At the HSE06 level, Ti2MnVPt4 (space group Cmmm) shows a volume of the unit cell (16 atoms) of 240.5 Å³.
At the r2SCAN+rVV10 level, Na2PdIBr6 (space group P1) shows a conventional cell volume of 307.6 Å³ and a number of atoms in the cell of 10.